Simulation summary

* Ba$_{2}$SnP$_{2}$ (P2$_{1}$/c, monoclinic): r2SCAN+rVV10 stiffness coefficient c$_{46}$ -7.6 GPa
* Fr2LuAgBr6 (Fm-3m): r2SCAN+rVV10 splitting of the top two valence bands 0.00 eV
* BaIn$_{2}$Se$_{2}$S$_{2}$ (Cccm, orthorhombic), at T = 300 K: r2SCAN+rVV10 intragrain lattice thermal conductivity along a for a grain size of 100 nm 2.3 W m⁻¹ K⁻¹, intragranular κ$_{lat}$ along the b axis (grain size 100 nm) 1.4 W m⁻¹ K⁻¹, phonon thermal conductivity in the c direction inside one 100 nm grain 1.3 W m⁻¹ K⁻¹
* ScHfRu (Amm2): r²SCAN bandgap calculated with spin–orbit coupling (SOC) 0.00 eV
* Hf5Ti2In5 (C2/m): r²SCAN Fermi-level density of states 0.48 per eV per atom
* SAt$_{2}$O$_{6}$ (C2/c, monoclinic): r2SCAN+rVV10 avg. Bader charge (S) 4.04 e, avg. Bader charge (At) 1.76 e, avg. Bader charge (O) -1.26 e
* Tm$_{2}$Pd$_{2}$In (P4/mbm, tetragonal), V$_\text{In}^{0}$, In-rich conditions: r²SCAN (remark: ends as Pd on In's site beside a vacancy of Pd) formation enthalpy 2.1 eV
* Li2EuGeS4 (I-42m): r2SCAN+U smallest spin wave velocity 0.23 km/s
* Zr$_{2}$BBr$_{2}$ (R-3m, rhombohedral): r2SCAN+rVV10 Zr 4d orbital occupancy per atom 2.8, band center ε_4d − E$_{F}$ of occupied Zr states -2.88 eV, B 2p orbital occupancy per atom 2.7, band center ε_2p − E$_{F}$ of occupied B states -1.96 eV, Br 4p orbital occupancy per atom 5.3, band center ε_4p − E$_{F}$ of occupied Br states -4.79 eV
* Ca$_{2}$LaFe$_{3}$O$_{8}$ (Pmc2$_{1}$, orthorhombic): HSE06 calculated E$_{g}$ (direct) 3.58 eV
* NiPd$_{2}$Pt$_{2}$ (R-3m, rhombohedral): r²SCAN Pd NQCC (absolute value) 38.9 MHz, maximum palladium nuclear quadrupole resonance (NQR) frequency 11.7 MHz
* LaY$_{4}$Pd$_{5}$ (P4/mmm, tetragonal): r²SCAN minimum Y–Pd interatomic distance 2.98 Å, minimum La–Pd interatomic distance 3.22 Å
* rock-salt lead selenide (Fm-3m, cubic), under biaxial strain of -1% in the (110) plane: r2SCAN+rVV10 (remark: without LO-TO splitting) maximum zone-center phonon frequency (no LO-TO splitting) 58 cm^-1; vs measured: unstrained PbSe (Fm-3m): zone-centre TO phonon = 5.4 meV, or 43.6 cm⁻¹ (far-infrared reflection)
* Y$_{4}$Ni$_{2}$InSn$_{4}$ (C2/m, monoclinic), 119Sn Mössbauer spectrum: r²SCAN average Mössbauer isomer shift (IS) referenced to CaSnO$_{3}$ or SnO$_{2}$ 1.75 mm/s
* CsRb$_{2}$K$_{3}$Cl$_{6}$ (C2/m, monoclinic): r2SCAN+rVV10 energy above the hull (EAH) 17 meV/atom, atomization energy per atom 3.37 eV per atom, theoretical density 2.61 g/cc
* 4H-silicon carbide, As$_\text{Si}$–Be$_\text{Si}$ center: HSE06 ε(0/-) − E$_{v}$ 0.71 eV, E$_{c}$ − ε(0/-) 2.43 eV
* P-3m1 Ta2C(10-10) on Pna21 MgSiN2(100): r2SCAN+rVV10 shortest film–substrate distance 1.95 Å, interface dipole barrier 0.813 eV
* SrTaF$_{7}$ (P2$_{1}$/m, monoclinic), at T = 300 K: r²SCAN cubic anharmonic force as a percentage of the harmonic force at classical thermal displacements 16, percent of heat-carrying phonon scattering due to four-phonon processes 22, tunnelling contribution as a percentage of thermal conductivity 30
* BiSnSbO$_{6}$ (P312, trigonal): r²SCAN Bi 6s orbital occupancy per atom 1.8, occupied Bi 6s band center relative to the valence band maximum -8.36 eV, Bi 6p orbital occupancy per atom 1.2, occupied Bi 6p band center relative to the valence band maximum -4.12 eV, Sn 5s orbital occupancy per atom 0.6, occupied Sn 5s band center relative to the valence band maximum -6.89 eV
* scandium iodate (R-3, rhombohedral): r2SCAN+rVV10 max. phonon frequency 876 cm^-1, frequency of the highest longitudinal optical (LO) mode at the Γ point 864 cm^-1, centroid of the phonon DOS 357 cm^-1, Debye characteristic temperature from the first moment of the phonon spectrum 684 K, widest gap in the phonon density of states 249 cm^-1, energy of zero-point lattice vibrations 66.3 meV/atom
* PdCu$_{14}$Al (Amm2, orthorhombic): r²SCAN avg. Bader charge (Pd) -0.88 e, avg. Bader charge (Cu) -0.06 e, avg. Bader charge (Al) 1.71 e
* silver(I) arsenate (R3c, rhombohedral), p-type carriers: HSE06 + spin-orbit coupling Seebeck coefficient S at T = 900 K and doping concentration 1e+18 cm⁻³ 786 uV/K, Seebeck coefficient S at T = 900 K and doping concentration 1e+19 cm⁻³ 607 uV/K, Seebeck coefficient S at T = 900 K and doping concentration 1e+20 cm⁻³ 409 uV/K, Seebeck coefficient S at T = 900 K and doping concentration 1e+21 cm⁻³ 212 uV/K
* Ba$_{2}$OsC$_{2}$ (P4$_{1}$22, tetragonal): r²SCAN magnetic moment 0.0 Bohr magnetons per atom
* monolayer PtSe$_{2}$ supported on TaSe$_{2}$: r2SCAN+rVV10 with HSE06 band edges (remark: this method failed a lab check: a barrier's change between two contacts, against spectra) Schottky barrier to the conduction band 1.26 eV, Schottky barrier to the valence band 0.482 eV
* RhIrAsO$_{6}$ (P-31c, trigonal): HSE06 calculated E$_{g}$ (one spin channel) 2.11 eV
* film of monoclinic Ni$_{3}$Sn$_{4}$(100) on cubic Ir(100): r2SCAN+rVV10 ideal work of separation (W$_{sep}$) 3.83 J m⁻², shortest film–substrate distance 2.59 Å, contact potential difference V$_{CPD}$ -1.35 eV
* tricobalt nitride (P6$_{3}$22, hexagonal), (11-20)-plane biaxial strain: -2.25%, cell clamped out of plane: PBEsol lowest zone-centre optic mode frequency (negative when imaginary) 158.9 cm^-1
* Sr$_{2}$MnTiO$_{5}$ (Ima2, orthorhombic): r2SCAN+U stiffness coefficient c$_{11}$ 201 GPa, stiffness coefficient c$_{12}$ 103 GPa, stiffness coefficient c$_{13}$ 90.7 GPa, stiffness coefficient c$_{22}$ 186 GPa, stiffness coefficient c$_{23}$ 57.1 GPa, stiffness coefficient c$_{33}$ 202 GPa
* CsCrF$_{3}$ (I4/mcm, tetragonal): HSE06 calculated energy gap 4.4 eV
* Rb$_{3}$WO$_{3}$F$_{3}$ (R3, rhombohedral): r²SCAN volume per atom 19 Å³ per atom
* Pd$_{2}$NiSi$_{2}$ (P3m1, trigonal): OFR2 mean density of states in a window of roughly ±0.2 eV centred on E$_{F}$ 0.663 states/eV per atom
* Y4CuGe8 (Pmm2): r²SCAN stiffness coefficient c$_{11}$ 168 GPa, stiffness coefficient c$_{12}$ 49.6 GPa, stiffness coefficient c$_{13}$ 55.6 GPa, stiffness coefficient c$_{22}$ 144 GPa, stiffness coefficient c$_{23}$ 56.1 GPa, stiffness coefficient c$_{33}$ 117 GPa